r2SCAN+D3(BJ) run on Al2B4N5P (R3, #146) finished: volume of the unit cell (hexagonal axes, 36 atoms) = 394.5 Å³
PBE+D3(BJ) run on Sb4Se3TeS2 (Cm, #8) finished: volume of the unit cell = 523.5 Å³, number of formula units Z = 2